r²SCAN predicts that Hf4N5 (I4/m, No. 87) has an electronic density of states N(EF) with SO coupling of 0.16 per eV per atom and a SOC-corrected cohesive energy of 7.19 eV per atom.

r2SCAN+rVV10 gives USbTe (P4/nmm, No. 129) an electronic density of states N(EF) with SO coupling of 0.52 per eV per atom.

r²SCAN predicts that ReFeP (Pnma, No. 62) has an electronic density of states N(EF) with SO coupling of 0.29 per eV per atom.

r²SCAN gives WNi4Pt5 (P4/mmm, No. 123) an electronic density of states N(EF) with SO coupling of 0.94 per eV per atom and a SOC-corrected cohesive energy of 5.30 eV per atom.

r²SCAN gives Ca2IrCu3 (R-3m, No. 166) an electronic density of states N(EF) with SO coupling of 0.34 per eV per atom and a SOC-corrected cohesive energy of 3.97 eV per atom.

r²SCAN predicts that Li3HoBiSb (P3m1, No. 156) has an electronic density of states N(EF) with SO coupling of 0.04 per eV per atom.

r²SCAN gives LaCoIr2Ga4 (R-3m, No. 166) an electronic density of states N(EF) with SO coupling of 0.45 per eV per atom.

r²SCAN gives MgPd4Sn5 (C2/m, No. 12) an electronic density of states N(EF) with SO coupling of 0.35 per eV per atom.